Computed values

a Hf$_{3}$Si$_{2}$/GaP(100) stack was studied in r2SCAN meta-GGA, where its interface energy equals 0.41 J/m².

Within r2SCAN meta-GGA, a Pd/CdSe(0001) stack is found to have an interface energy of 0.34 J/m².

Cr on AlGaSb2(001) was studied in r2SCAN meta-GGA, where its interface energy equals 1.50 J/m².

Within r2SCAN meta-GGA, an YIr$_{2}$/GaN(10$\bar{1}$0) stack is found to have an interface energy of 1.10 J/m².

an α-FeSi$_{2}$/diamond(110) stack was studied in r2SCAN meta-GGA, where its interface energy equals 4.60 J/m².

Ti2Pd on O-terminated diamond(001) was studied in r2SCAN meta-GGA, where its interface energy equals -5.21 J/m².

a HfW$_{2}$/Ge(111) stack was studied in r2SCAN meta-GGA, where its interface energy equals 0.48 J/m².

a ScIr/AlN(000$\bar{1}$) stack was studied in r2SCAN meta-GGA, where its interface energy equals 2.17 J/m².

Within r2SCAN meta-GGA, a Ba/β-Ga$_{2}$O$_{3}$(001) stack is found to have an interface energy of -3.16 J/m².

ScRh3 on AlN(000-1) was studied in r2SCAN meta-GGA, where its interface energy equals 1.65 J/m².

a NbB$_{2}$/GaN(0001) stack was studied in r2SCAN meta-GGA, where its interface energy equals 0.38 J/m².

a PdSi/Si(111) stack, with interfacial Se was studied in r2SCAN meta-GGA, where its interface energy equals 0.61 J/m².

Within r2SCAN meta-GGA, a PdTe$_{2}$/AlN(0001) stack is found to have an interface energy of 1.99 J/m².

Within r2SCAN meta-GGA, a Nb$_{3}$Pb/diamond(111) stack is found to have an interface energy of 3.25 J/m².

Within r2SCAN meta-GGA, a NbPtSi/3C-SiC(110) stack is found to have an interface energy of 2.41 J/m².

Within r2SCAN meta-GGA, a Pd$_{3}$B/Si(100) stack is found to have an interface energy of -0.21 J/m².